Compound	Space group	Theory	Result
Pb4MnSb6S14	P21/c	DFT (r2SCAN)	linear pressure coefficient of E_g -109 meV/GPa; calculated change in band gap per unit volumetric strain 3.05 eV; calculated direct band gap deformation potential ∂E_g,dir/∂ln V 3.06 eV; d ln M/d ln V 0.09; bulk modulus (K) 28.1 GPa
Sr4PtTi3O12	P4/m	DFT (r2SCAN)	linear pressure coefficient of E_g 15.8 meV/GPa; calculated change in band gap per unit volumetric strain -2.97 eV; bulk modulus (K) 188 GPa
Sr5Cr2N6	C2/c	DFT (r2SCAN)	linear pressure coefficient of E_g -18.7 meV/GPa; calculated change in band gap per unit volumetric strain 1.58 eV; calculated direct band gap deformation potential ∂E_g,dir/∂ln V 1.58 eV; d ln M/d ln V 1.31; bulk modulus (K) 84.7 GPa
CuNiF4	Cmmm	r²SCAN+U	linear pressure coefficient of E_g -0.9 meV/GPa; calculated change in band gap per unit volumetric strain 0.12 eV; calculated direct band gap deformation potential ∂E_g,dir/∂ln V 0.11 eV; d ln M/d ln V 0.07; bulk modulus (K) 128 GPa